DFT results

compound, space group, functional, ρλ along the worst axis [×10⁻¹⁶ Ω m²]
Cu4Pd5Mo, P4/mmm, r2SCAN meta-GGA, 16.5
Ti4Cr2C3As3, C2/c, r2SCAN meta-GGA, 38.5
Zn2Mg9Ca, I41/amd, r2SCAN meta-GGA, 27.4
Al3CuPt2Zr3, P-62m, r2SCAN meta-GGA, 65.8
IrPdSb4, P21/c, r2SCAN meta-GGA, 27.2
Ga3AgSr, Cmcm, r2SCAN meta-GGA, 18.0
Al2GaAgLa, Imm2, r2SCAN meta-GGA, 27.9
BaPtAg, P-6m2, r2SCAN meta-GGA, 67.1
AgRh4Sr2Sb3, P-4m2, r2SCAN meta-GGA, 24.8
MgAg14Al, Amm2, r2SCAN meta-GGA, 12.4
Au14ZnSn, P4/mmm, r2SCAN meta-GGA, 12.3
Y2NiSi3, P6/mmm, r2SCAN meta-GGA, 23.4